Calculated properties

## HfZrCu in Fmmm
r2SCAN meta-GGA results
cell volume V (24 atoms): 449.3 Å³

## Si2H8NO2P in P21/c
r2SCAN+D3(BJ)-ATM results
unit-cell volume: 651.8 Å³
number of formula units Z: 4

## Al2TeS4 in C2/m, monoclinic
DFT-LDA results
unit cell volume: 303.8 Å³
number of atoms in the cell: 14

## V3NbC4 in Pm-3m, cubic
GGA-PBE results
cell volume (8 atoms): 77.25 Å³

## cubic Laves phase Rh2Gd
r2SCAN+D4 results
volume of the unit cell (24 atoms): 421.4 Å³

## orthorhombic TlI
r2SCAN+rVV10 results
unit cell volume (8 atoms): 308.1 Å³

## AlGaSrTe4 in P4/nbm, tetragonal
HSE06 hybrid DFT results
unit-cell volume (14 atoms): 468.1 Å³

## NbO2 in P21/c, monoclinic
optB86b-vdW results
unit cell volume (Z = 6): 212.9 Å³

## Zr4NS in I41md, tetragonal
r2SCAN meta-GGA results
cell volume V (Z = 4): 446.0 Å³

## AuNiFe2 in P4mm, tetragonal
r2SCAN meta-GGA results
unit cell volume (Z = 1): 52.32 Å³

## IrCdBr6 in C2/m, monoclinic
r2SCAN+rVV10 results
volume of the unit cell (16 atoms): 518.4 Å³

## AlGaIn2P4 in Cm, monoclinic
GGA-PBE results
unit cell volume (16 atoms): 375.4 Å³

## Al4CdP4Se in R3m, rhombohedral
HSE06 hybrid DFT results
unit-cell volume (hexagonal axes): 655.2 Å³
number of formula units Z: 3
volume per atom: 21.84 Å³

## TaAlN2 in P-3m1
SevenNet-l3i5 (machine-learned potential) results
unit cell volume (Z = 1): 39.04 Å³

## Co2Ru in P-3m1, trigonal
GGA-PBE results
conventional cell volume (Z = 1): 36.15 Å³
volume per atom: 12.05 Å³

## PaVB2 in Pnma
r2SCAN meta-GGA results
cell volume V (16 atoms): 200.6 Å³

## antifluorite PtK2Cl6
PET-OMat-S (machine-learned potential) results
volume of the conventional unit cell: 1003 Å³
number of formula units Z: 4
volume per atom: 27.85 Å³

## CaS2 in Pna21, orthorhombic
HSE06 hybrid DFT results
volume of the unit cell (12 atoms): 273.8 Å³

## PbHfS3 in Pnma
DFT-LDA results
volume of the unit cell: 441.1 Å³
number of formula units Z: 4

## ScYCSe in P-6m2, hexagonal
GGA-PBEsol results
volume of the conventional unit cell: 142.0 Å³
number of formula units Z: 2

## Pd2Te3 in R-3m
GGA-PBEsol results
unit-cell volume (hexagonal axes, 30 atoms): 691.7 Å³

## Ga2SbP in P-4m2, tetragonal
GGA-PBE results
cell volume V: 101.5 Å³
number of formula units Z: 1

## Ba2Zn2Se3S in Pm
GGA-PBEsol results
volume of the conventional unit cell: 264.6 Å³
number of formula units Z: 1

## C40 VSi2 in P6222
MACE-MPA-0 (machine-learned potential) results
volume of the conventional unit cell (9 atoms): 113.6 Å³

## Bi2In2Au3AgSn2 in P3m1, trigonal
GGA-PBEsol results
unit cell volume: 275.3 Å³
number of formula units Z: 1
volume per atom: 27.53 Å³

## Ba5Sn2Te2 in Cmce
r2SCAN+rVV10 results
volume of the unit cell: 1475 Å³
number of atoms in the cell: 36

## GdBrCl in R3m
r2SCAN+rVV10 results
unit cell volume (hexagonal axes): 250.6 Å³
number of formula units Z: 3

## LaAgSn in F-43m
PET-OMAD-S (machine-learned potential) results
cell volume V: 329.0 Å³
number of formula units Z: 4

## Zr2MoN3 in P21/m, monoclinic
MACE-MPA-0 (machine-learned potential) results
volume of the unit cell (12 atoms): 140.5 Å³

## BiCa2I in I41/amd, tetragonal
r2SCAN+rVV10 results
cell volume (16 atoms): 550.7 Å³

## Al8CoFeHf2 in I4/mmm, tetragonal
HSE06 hybrid DFT results
cell volume (24 atoms): 368.7 Å³
volume per atom: 15.36 Å³

## TiWC2 in P31m, trigonal
HSE06 hybrid DFT results
volume of the unit cell: 133.1 Å³
number of atoms in the cell: 12